DFT results

## Sr3W2O9 (10-2) surface (C2/c), outermost layer O, subsurface O
r2SCAN results
energy of filled surface states above the top of the valence band: 0.17 eV
azimuthally averaged tensile surface stress: 0.3 N/m

## Co(0001) in contact with rutile-type SiO2(100)
r2SCAN+rVV10 results
interfacial spacing d: 1.98 Å

## Rb2Am3O6 (C2/m)
r2SCAN results
electron occupation of the 4p subshell per rubidium atom: 5.9
centroid of the occupied Rb 4p PDOS (E_F = 0): -12.26 eV
electron occupation of the 6d subshell per americium atom: 1.2
centroid of the occupied Am 6d PDOS (E_F = 0): -4.22 eV
electron occupation of the 5f subshell per americium atom: 6.1
centroid of the occupied Am 5f PDOS (E_F = 0): -1.23 eV

## ordered AlP0.75As0.25 (R3m), at the lattice parameters of Ga4P3As
PBEsol results
low-frequency dielectric constant: 10.7